orthorhombic Sr$_2$ScAlO$_5$ (Ima2), calculated at 300 K; r2SCAN meta-GGA; a-axis lattice thermal conductivity: 2.3 W/mK; lattice thermal conductivity κ$_l$ in the b direction: 2.6 W/mK; κ$_L$ along c: 3.6 W/mK